With r²SCAN+rVV10, we obtain for LiMg7Hg7TcSe8S8 in Pm a shear modulus of 15 GPa and a Young's modulus of 42 GPa.